First-principles data

cubic TaPtCu₄ in F4̄3m | DFT-HSE06 | Poisson's ratio ν_H in the Hill approximation 0.302 | polycrystalline P-wave velocity 4.907 km/s | transverse wave speed c_T in a polycrystalline solid 2.614 km/s | θ_D from elastic constants 370.6 K
cubic Cs₃SO₄F in P4̄3m | DFT-PBEsol | Poisson's ratio ν_H in the Hill approximation 0.307 | polycrystalline P-wave velocity 3.167 km/s | transverse wave speed c_T in a polycrystalline solid 1.672 km/s | θ_D from elastic constants 196.5 K
cubic Na₉NTe₃ in Pm3̄m | DFT-PBEsol | Poisson's ratio ν_H in the Hill approximation 0.255 | polycrystalline P-wave velocity 3.802 km/s | transverse wave speed c_T in a polycrystalline solid 2.182 km/s | θ_D from elastic constants 245.4 K
cubic Sc₄NO₃ in Pm3̄m | DFT-HSE06 | Poisson's ratio ν_H in the Hill approximation 0.220 | polycrystalline P-wave velocity 9.202 km/s | transverse wave speed c_T in a polycrystalline solid 5.511 km/s | θ_D from elastic constants 817.5 K
TaMoPt2 in Pmmm | DFT-PBEsol | Poisson's ratio ν_H in the Hill approximation 0.285 | polycrystalline P-wave velocity 5.157 km/s | transverse wave speed c_T in a polycrystalline solid 2.829 km/s | θ_D from elastic constants 377.5 K
Ag2InSn in Amm2 | DFT-r2SCAN | Poisson's ratio ν_H in the Hill approximation 0.390 | polycrystalline P-wave velocity 3.158 km/s | transverse wave speed c_T in a polycrystalline solid 1.342 km/s | θ_D from elastic constants 162.1 K